DFT results

K3Na2SiP3 (space group Cmce) | LAK | density 2.07 g/cm^3 | E<sub>hull</sub> (compound itself excluded from the hull) 3 meV/atom
monoclinic Bi<sub>3</sub>LaS<sub>6</sub> (space group P2<sub>1</sub>/m), positive charge carriers (holes) | r²SCAN+SOC (remark: The undoped crystal's own electrons and holes change the coefficient by 10 μV/K or more up to 10¹⁸ per cm³ at 900 K, and the second set's often at heavier doping and lower temperature too. Those values hang on the gap, and on giving electrons and holes the same relaxation time. r2SCAN usually makes a gap too narrow. HSE06 gives these bands a gap of 1.32 eV) | Seebeck coefficient at 300 K and a carrier concentration of 1e+18 cm⁻³ 572 uV/K | Seebeck coefficient at 300 K and a carrier concentration of 1e+19 cm⁻³ 375 uV/K | Seebeck coefficient at 300 K and a carrier concentration of 1e+20 cm⁻³ 192 uV/K | Seebeck coefficient at 300 K and a carrier concentration of 1e+21 cm⁻³ 65 uV/K
Y3MnCo8 (space group R3m) | r2SCAN | density 7.44 g/cm^3
hexagonal WBiSe<sub>2</sub> (space group P-6m2) | r²SCAN+rVV10 | transport spin polarization (negative if minority spins dominate) 0.00 % | rms Fermi velocity 11.34 10⁵ m/s | minimum plasma frequency over all directions 1.15 eV | ρλ product 20.4 10⁻¹⁶ Ω m² | resistivity times electron mean free path along the axis where the product is smallest 14.0 10⁻¹⁶ Ω m² | ρλ along the worst axis 231.7 10⁻¹⁶ Ω m²
tetragonal PaBaRbS<sub>4</sub> (space group I4mm) | r²SCAN+rVV10 | E<sub>hull</sub> 22 meV/atom | cohesive energy 5.16 eV atom⁻¹ | density 4.42 g/cm^3 | heat of formation with spin-orbit effects included -1.991 eV atom⁻¹
cubic Ta<sub>4</sub>CN<sub>3</sub> (space group Pm-3m) | r2SCAN | imaginary part of the dielectric constant due to interband transitions at 0.5 eV 128 | imaginary part of the dielectric constant due to interband transitions at 0.75 eV 55 | imaginary part of the dielectric constant due to interband transitions at 1 eV 22 | imaginary part of the dielectric constant due to interband transitions at 1.25 eV 11 | imaginary part of the dielectric constant due to interband transitions at 1.5 eV 8.6 | imaginary part of the dielectric constant due to interband transitions at 2 eV 7.9
orthorhombic ZnSiAsP (space group I2<sub>1</sub>2<sub>1</sub>2<sub>1</sub>) | r2SCAN | Fröhlich α (electrons) 0.156 | binding energy of the electron polaron 6.8 meV | m*<sub>pol</sub> (electron) 0.37 m₀ | dimensionless Fröhlich hole–phonon coupling constant 0.157 | polaron binding energy E<sub>p</sub> (holes) 6.8 meV | average ħω_LO 44 meV
tetragonal ScYP<sub>2</sub> (space group P4/mmm) | r2SCAN | calculated band gap E<sub>g</sub> 0.00 eV